Computed values

Within PET-OMat-S (machine-learned potential), rhombohedral Ru3WGe4 (ruthenium tungsten germanide) (space group R3, rhombohedral) is found to have a stiffness matrix element C44 of 56.90 GPa, a ν_H of 0.326, a longitudinal wave speed c_L in a polycrystal of 5.000 km/s, a polycrystalline shear wave velocity of 2.541 km/s and a Θ_D (elastic) of 343.7 K.
monoclinic Mg2MnIn3S8 (magnesium manganese indium sulfide) (space group C2/m, monoclinic) (300 K) was studied in r²SCAN, where its cubic anharmonic force as a percentage of the harmonic force at classical thermal displacements equals 19, its 4ph percentage of the scattering rate of heat-carrying modes equals 7 and its coherences' conductivity κ_C as a percentage of total lattice thermal conductivity equals 6.
Within HSE06, tetragonal Lu-Sc-Zn-In compound Lu3ScZn2In2 (space group I4mm, tetragonal) is found to have a ΔE_f of -0.44 eV atom⁻¹.
orthorhombic RbYMgTe3 (rubidium yttrium magnesium telluride) (space group Cmcm, orthorhombic) was studied in r²SCAN+rVV10, where its rigidity modulus equals 13.1 GPa, its modulus of elasticity in tension equals 32.7 GPa, its Poisson ratio (ν) equals 0.25, its density ρ equals 4.56 g/cm³, its incompressibility K equals 20.4 GPa and its universal anisotropic index equals 2.7.
tetragonal Mn-Co compound Mn8Co (space group I4/mmm, tetragonal) was studied in r²SCAN, where its V_zz(Co) equals -1.21 ×10²¹ V/m², its η_Q(Co) equals 0.00, its Co NQCC (absolute value) equals 12.3 MHz and its highest-frequency Co NQR line equals 2.63 MHz.
Cu2ZnGaSi2P3S3 (space group P31) was studied in r²SCAN+rVV10, where its ΔE_f equals -0.52 eV atom⁻¹.
Within r²SCAN+rVV10, monoclinic Cs5BaTaP4 (cesium barium tantalum phosphide) (space group Cc, monoclinic) is found to have a Ta NQCC (absolute value) of 296 MHz and a highest-frequency Ta NQR line of 58.6 MHz.
Within r²SCAN, FeNiCu (space group P4/nmm) is found to have a net spin moment of 0.00 μB/atom.
Within r²SCAN, trigonal HgBe3S2Te2 (space group P3m1, trigonal) is found to have a cell volume per atom of 23.1 Å³/atom.
PtSi (011) with a W (110) overlayer was studied in r²SCAN+rVV10, where its W_sep equals 3.79 J m-2, its W_ad (capped at 2γ_metal) equals 3.79 J m-2, its contact angle (CA) equals 92 ° and its interfacial separation equals 1.89 Å.
SrNbSi2O7 (space group C2) was studied in r²SCAN, where its NN Si–O separation equals 1.60 Å, its NN Nb–O separation equals 1.96 Å and its NN Sr–O separation equals 2.40 Å.
monoclinic CaAl2O4 (monocalcium aluminate) (space group P21/m, monoclinic) was studied in r²SCAN, where its Ca phonon band center equals 238 cm⁻¹, its Al phonon band center equals 440 cm⁻¹ and its O phonon band center equals 498 cm⁻¹.
Within PBEsol, rhombohedral Co-Rh-Pd compound CoRh4Pd2 (space group R-3m, rhombohedral) is found to have a ΔE_f of 0.05 eV atom⁻¹.
monoclinic LaNi2Au3Sb4 (lanthanum nickel gold antimonide) (space group P21/m, monoclinic) was studied in r²SCAN+rVV10, where its cell volume per atom equals 21.0 Å³/atom.
Within r²SCAN, Ca2Pd2As (space group Immm) is found to have a density of states at the Fermi level of 0.22 per eV per atom.
cubic Mo4Fe2N (molybdenum iron nitride) (space group Fd-3m, cubic) was studied in r²SCAN, where its density of states at the Fermi level equals 0.72 per eV per atom.
tetragonal Ni-Pt-Cu compound Ni3Pt4Cu (space group P4/mmm, tetragonal) (at p = 5 GPa) was studied in r²SCAN, where its net spin moment equals 0.51 μB/atom.
Ba5Ga6H2 (space group P-3c1) was studied in r²SCAN, where its average atomic basin volume of barium from Bader analysis equals 31.5 Å³, its average atomic basin volume of gallium from Bader analysis equals 32.5 Å³ and its average atomic basin volume of hydrogen from Bader analysis equals 13.3 Å³.
orthorhombic Ba2PdO3 (barium palladium oxide) (space group Immm, orthorhombic) was studied in rev-vdW-DF2, where its density ρ equals 6.82 g/cm³, its decomposition energy (negative if stable) equals -53 meV per atom and its DOS(E_F) equals 0.12 per eV per atom.
tetragonal Au2CdSiTe4 (space group I-42m, tetragonal) was studied in OFR2, where its ΔE_f equals -0.11 eV atom⁻¹.
triclinic Sc7W12ReO48 (scandium tungsten rhenium oxide) (space group P1, triclinic) was studied in HSE06, where its calculated E_g equals 1.11 eV.
monoclinic AgCrO3F (space group C2/m, monoclinic) was studied in r²SCAN, where its bulk modulus K equals 13 GPa.
tetragonal Fe-Ir-In compound FeIr4In3 (space group P4/mmm, tetragonal) ((001) in-plane biaxial strain of +1.2%) was studied in PBEsol, where its DOS near E_F (about ±0.2 eV) equals 0.469 states/eV per atom, its DOS spin polarization near E_F equals -27.07 %, its largest single-site spin moment (m_max) equals 3.184 μB, its orbital part of the moment on the most strongly magnetic element equals 0.107 μB, its strain energy per atom equals 2.636 meV per atom and its direction-averaged in-plane stress σ_ip (positive for tension) equals 1.933 GPa.
monoclinic RbPb2LaBr8 (rubidium lead lanthanum bromide) (space group P2/m, monoclinic) was studied in r²SCAN+rVV10, where its electron effective mass along b equals 0.34 m₀, its electron effective mass along a direction 11° from [001] equals 1.4 m₀ and its electron effective mass at 11° from the normal to the bc plane equals 4.2 m₀.
trigonal Hg3HfSe2F6 (space group P-3m1, trigonal) was studied in r²SCAN, where its calculated direct gap E_g^dir equals 4.14 eV and its calculated electronic band gap E_g with SOC included equals 3.76 eV.
orthorhombic Cs3GaTe4 (cesium gallium telluride) (space group Imm2, orthorhombic) was studied in r²SCAN+rVV10, where its ΔE_f equals -0.90 eV atom⁻¹.
orthorhombic Al3BP3As (space group Pmm2, orthorhombic) ((001) in-plane biaxial strain of -0.75%) was studied in r²SCAN, where its frequency of the lowest Γ-point optical mode (negative values denote imaginary frequencies) equals 98.62 cm⁻¹.
Within HSE06, trigonal PrScTeO6 (space group P-31c, trigonal) (remark: 4f levels left out) is found to have a calculated E_g of 5.26 eV.
perovskite bismuth indate (space group Pna21, orthorhombic) was studied in r²SCAN, where its In NQCC (absolute value) equals 67.1 MHz and its highest-frequency In NQR line equals 11.1 MHz.
ScKTe2 (space group P-421m) was studied in r²SCAN, where its frequency of the lowest Γ-point optical mode (negative values denote imaginary frequencies) equals -92.23 cm⁻¹.
hexagonal La8C3N (space group P63mc, hexagonal) was studied in r²SCAN, where its 5d-projected electron count per La site in the occupied bands equals 2.0, its La 5d-band center vs. E_F (occupied states) equals -1.59 eV, its 4f-projected electron count per La site in the occupied bands equals 0.2, its La 4f-band center vs. E_F (occupied states) equals -1.60 eV, its 2p-projected electron count per C site in the occupied bands equals 3.0 and its C 2p-band center vs. E_F (occupied states) equals -1.80 eV.
BaCaZnSb2 (space group Cmc21) was studied in r²SCAN+rVV10, where its calculated E_g equals 0.35 eV.